Q: What does r²SCAN+rVV10 give for Ba2CdNpS5 in #36?
A: The Ba 5p orbital occupancy per atom is 6.0, the band center ε_5p − E_VBM of occupied Ba states is -12.00 eV, the Cd 4d orbital occupancy per atom is 10, the band center ε_4d − E_VBM of occupied Cd states is -7.80 eV, the Np 6d orbital occupancy per atom is 2.3 and the Np 5f orbital occupancy per atom is 3.9.

Q: What does r²SCAN+rVV10 give for Ag2SbAsTe4 in #10?
A: The As 4s orbital occupancy per atom is 1.9, the occupied As 4s band center relative to the Fermi level is -10.86 eV, the As 4p orbital occupancy per atom is 3.0, the occupied As 4p band center relative to the Fermi level is -3.95 eV, the Te 5s orbital occupancy per atom is 1.9 and the occupied Te 5s band center relative to the Fermi level is -11.53 eV.

Task: estimate the r²SCAN result for L12 VIr3.
Answer: V 3d orbital occupancy per atom 3.8, occupied V 3d band center relative to the Fermi level -2.78 eV, Ir 5d orbital occupancy per atom 7.9 and occupied Ir 5d band center relative to the Fermi level -3.83 eV

Q: What does r²SCAN+rVV10 give for Ag2SbS3 in #44?
A: The Ag 4d orbital occupancy per atom is 9.8, the occupied Ag 4d band center relative to the Fermi level is -3.18 eV, the Sb 5s orbital occupancy per atom is 1.6, the occupied Sb 5s band center relative to the Fermi level is -9.60 eV, the Sb 5p orbital occupancy per atom is 2.5 and the S 3p orbital occupancy per atom is 4.7.

Task: estimate the r²SCAN result for CaLaMg2Au4 in #166.
Answer: La 5d orbital occupancy per atom 2.4, occupied La 5d band center relative to the Fermi level -2.48 eV, La 4f orbital occupancy per atom 0.2, occupied La 4f band center relative to the Fermi level -2.39 eV, Au 5d orbital occupancy per atom 9.8 and occupied Au 5d band center relative to the Fermi level -4.91 eV

Q: What does r²SCAN give for MoIrZn in #99?
A: The Mo 4d orbital occupancy per atom is 5.3, the occupied Mo 4d band center relative to the Fermi level is -2.85 eV, the Ir 5d orbital occupancy per atom is 7.9, the occupied Ir 5d band center relative to the Fermi level is -3.45 eV, the Zn 3d orbital occupancy per atom is 10 and the occupied Zn 3d band center relative to the Fermi level is -7.67 eV.

Q: What does r²SCAN+rVV10 give for Ag5AuTe6 in #12?
A: The Ag 4d orbital occupancy per atom is 9.8, the occupied Ag 4d band center relative to the Fermi level is -4.56 eV, the Au 5d orbital occupancy per atom is 9.6, the occupied Au 5d band center relative to the Fermi level is -4.86 eV, the Te 5s orbital occupancy per atom is 1.9 and the occupied Te 5s band center relative to the Fermi level is -11.48 eV.

Q: What does r²SCAN give for RbEr2Cu3S5 in #63?
A: The Rb 4p orbital occupancy per atom is 6.0, the band center ε_4p − E_VBM of occupied Rb states is -11.04 eV, the Er 5d orbital occupancy per atom is 2.0, the Cu 3d orbital occupancy per atom is 9.7, the band center ε_3d − E_VBM of occupied Cu states is -1.95 eV and the S 3p orbital occupancy per atom is 4.9.

Task: estimate the r²SCAN result for Sr2AuZn4Sn3 in #115.
Answer: Au 5d orbital occupancy per atom 9.8, occupied Au 5d band center relative to the Fermi level -4.60 eV, Zn 3d orbital occupancy per atom 10, occupied Zn 3d band center relative to the Fermi level -7.68 eV, Sn 5s orbital occupancy per atom 1.7 and occupied Sn 5s band center relative to the Fermi level -7.69 eV

Q: What does r²SCAN give for V2GeN in #194?
A: The V 3d orbital occupancy per atom is 3.8, the occupied V 3d band center relative to the Fermi level is -2.69 eV, the Ge 4s orbital occupancy per atom is 1.5, the occupied Ge 4s band center relative to the Fermi level is -9.19 eV, the Ge 4p orbital occupancy per atom is 2.9 and the occupied Ge 4p band center relative to the Fermi level is -3.86 eV.

Task: estimate the r²SCAN result for Ba3Hg10In in #71.
Answer: Ba 5p orbital occupancy per atom 6.0, occupied Ba 5p band center relative to the Fermi level -14.33 eV, Hg 5d orbital occupancy per atom 10, occupied Hg 5d band center relative to the Fermi level -7.54 eV, In 5s orbital occupancy per atom 1.8 and occupied In 5s band center relative to the Fermi level -5.06 eV

Q: What does r²SCAN give for hcp zinc metal?
A: The Zn 3d orbital occupancy per atom is 10 and the occupied Zn 3d band center relative to the Fermi level is -7.98 eV.

Task: estimate the r²SCAN result for Ti3VPt12 in #123.
Answer: Ti 3d orbital occupancy per atom 2.7, occupied Ti 3d band center relative to the Fermi level -3.33 eV, V 3d orbital occupancy per atom 3.7, occupied V 3d band center relative to the Fermi level -2.15 eV, Pt 5d orbital occupancy per atom 8.9 and occupied Pt 5d band center relative to the Fermi level -3.97 eV

Q: What does r²SCAN+rVV10 give for C16H12N2O8Zn in Fdd2?
A: The N 2p orbital occupancy per atom is 2.9, the band center ε_2p − E_VBM of occupied N states is -6.21 eV, the H 1s orbital occupancy per atom is 0.7, the band center ε_1s − E_VBM of occupied H states is -5.24 eV, the Zn 3d orbital occupancy per atom is 9.9 and the band center ε_3d − E_VBM of occupied Zn states is -3.77 eV.

Task: estimate the r²SCAN+rVV10 result for CdZnTeSe in P3m1.
Answer: Te 5p orbital occupancy per atom 5.1, band center ε_5p − E_VBM of occupied Te states -2.36 eV, Se 4p orbital occupancy per atom 5.1 and band center ε_4p − E_VBM of occupied Se states -3.19 eV

Q: What does r²SCAN give for ordered BaGa0.25Al0.75 in #25?
A: The Al 3p orbital occupancy per atom is 2.8 and the occupied Al 3p band center relative to the Fermi level is -1.48 eV.